{"formula": "MgTiPtZn", "sg": "F-43m", "xc": "r²SCAN", "bulk over shear modulus": 2.49, "longitudinal sound speed [km/s]": 4.87, "transverse sound speed [km/s]": 2.49, "mean sound speed [km/s]": 2.79, "Debye temperature [K]": 336, "minimum lattice thermal conductivity [W/(m K)]": 0.89}
{"formula": "RhY6Se3S2", "sg": "C2/m", "xc": "r²SCAN", "remark": "metallic, and in good metals electrons carry most of the heat", "bulk over shear modulus": 1.75, "longitudinal sound speed [km/s]": 5.00, "transverse sound speed [km/s]": 2.85, "mean sound speed [km/s]": 3.16, "Debye temperature [K]": 331, "minimum lattice thermal conductivity [W/(m K)]": 0.73}
{"formula": "RuMn3Nb2", "sg": "P6_3/mmc", "xc": "r²SCAN", "remark": "metallic, and in good metals electrons carry most of the heat", "bulk over shear modulus": 1.77, "longitudinal sound speed [km/s]": 5.73, "transverse sound speed [km/s]": 3.25, "mean sound speed [km/s]": 3.61, "Debye temperature [K]": 438, "minimum lattice thermal conductivity [W/(m K)]": 1.1}
{"formula": "V2MoZn", "sg": "P4/mmm", "xc": "r²SCAN", "remark": "metallic, and in good metals electrons carry most of the heat", "bulk over shear modulus": 1.76, "longitudinal sound speed [km/s]": 6.04, "transverse sound speed [km/s]": 3.44, "mean sound speed [km/s]": 3.82, "Debye temperature [K]": 470, "minimum lattice thermal conductivity [W/(m K)]": 1.2}
{"formula": "CuPt4Y2Si3", "sg": "P-4m2", "xc": "r²SCAN", "remark": "metallic, and in good metals electrons carry most of the heat", "bulk over shear modulus": 7.27, "longitudinal sound speed [km/s]": 4.24, "transverse sound speed [km/s]": 1.45, "mean sound speed [km/s]": 1.64, "Debye temperature [K]": 190, "minimum lattice thermal conductivity [W/(m K)]": 0.60}
{"formula": "InBa5Si2", "sg": "I4/mcm", "xc": "r²SCAN", "remark": "metallic, and in good metals electrons carry most of the heat", "bulk over shear modulus": 1.70, "longitudinal sound speed [km/s]": 3.08, "transverse sound speed [km/s]": 1.77, "mean sound speed [km/s]": 1.97, "Debye temperature [K]": 170, "minimum lattice thermal conductivity [W/(m K)]": 0.31}
{"formula": "CuMnZr6", "sg": "I4/mmm", "xc": "r²SCAN", "remark": "metallic, and in good metals electrons carry most of the heat", "bulk over shear modulus": 2.49, "longitudinal sound speed [km/s]": 4.66, "transverse sound speed [km/s]": 2.39, "mean sound speed [km/s]": 2.67, "Debye temperature [K]": 291, "minimum lattice thermal conductivity [W/(m K)]": 0.70}
{"formula": "Pt9CrV2", "sg": "P4/mmm", "xc": "r²SCAN", "remark": "metallic, and in good metals electrons carry most of the heat", "bulk over shear modulus": 2.27, "longitudinal sound speed [km/s]": 4.71, "transverse sound speed [km/s]": 2.48, "mean sound speed [km/s]": 2.78, "Debye temperature [K]": 337, "minimum lattice thermal conductivity [W/(m K)]": 0.89}
{"formula": "MoTiAgO6", "sg": "P1", "xc": "r²SCAN", "bulk over shear modulus": 2.24, "longitudinal sound speed [km/s]": 5.53, "transverse sound speed [km/s]": 2.93, "mean sound speed [km/s]": 3.27, "Debye temperature [K]": 424, "minimum lattice thermal conductivity [W/(m K)]": 1.2}
{"formula": "Ni3MnSc2", "sg": "P6_3/mmc", "xc": "r²SCAN", "remark": "metallic, and in good metals electrons carry most of the heat", "bulk over shear modulus": 2.01, "longitudinal sound speed [km/s]": 5.87, "transverse sound speed [km/s]": 3.21, "mean sound speed [km/s]": 3.58, "Debye temperature [K]": 440, "minimum lattice thermal conductivity [W/(m K)]": 1.2}
{"formula": "PbMnP2O8", "sg": "C2/m", "xc": "r²SCAN+U", "bulk over shear modulus": 1.58, "longitudinal sound speed [km/s]": 5.56, "transverse sound speed [km/s]": 3.26, "mean sound speed [km/s]": 3.61, "Debye temperature [K]": 464, "minimum lattice thermal conductivity [W/(m K)]": 1.3}
{"formula": "h-boron nitride", "sg": "P6_3/mmc", "experiment": "longitudinal speed of sound = 5.03 km/s (hexagonal), Debye temperature = 598 K (hexagonal (hBN), calorimetric, two-dimensional Debye model (T^2 law), fit to low-temperature data, low-temperature specific heat); BN (zinc blende, F-43m): transverse speed of sound = 11200 m/s (orientational average, inelastic X-ray scattering)", "xc": "r²SCAN+rVV10", "bulk over shear modulus": 1.47, "longitudinal sound speed [km/s]": 10.9, "transverse sound speed [km/s]": 6.50, "mean sound speed [km/s]": 7.19, "Debye temperature [K]": 1032, "minimum lattice thermal conductivity [W/(m K)]": 3.1}
{"formula": "beta-vanadyl phosphate", "xc": "r²SCAN", "bulk over shear modulus": 1.34, "longitudinal sound speed [km/s]": 5.59, "transverse sound speed [km/s]": 3.42, "mean sound speed [km/s]": 3.77, "Debye temperature [K]": 492, "minimum lattice thermal conductivity [W/(m K)]": 1.3}
{"formula": "ZnIrTeO6", "sg": "P-31c", "xc": "r²SCAN", "bulk over shear modulus": 2.37, "longitudinal sound speed [km/s]": 5.39, "transverse sound speed [km/s]": 2.80, "mean sound speed [km/s]": 3.13, "Debye temperature [K]": 416, "minimum lattice thermal conductivity [W/(m K)]": 1.2}
{"formula": "PtPdFe4", "sg": "F-43m", "xc": "r²SCAN", "remark": "metallic, and in good metals electrons carry most of the heat", "bulk over shear modulus": 2.12, "longitudinal sound speed [km/s]": 5.26, "transverse sound speed [km/s]": 2.83, "mean sound speed [km/s]": 3.16, "Debye temperature [K]": 400, "minimum lattice thermal conductivity [W/(m K)]": 1.1}
{"formula": "Hf2ZrNi4As4", "sg": "Pm", "xc": "r²SCAN", "remark": "metallic, and in good metals electrons carry most of the heat", "bulk over shear modulus": 2.14, "longitudinal sound speed [km/s]": 5.06, "transverse sound speed [km/s]": 2.71, "mean sound speed [km/s]": 3.03, "Debye temperature [K]": 359, "minimum lattice thermal conductivity [W/(m K)]": 0.92}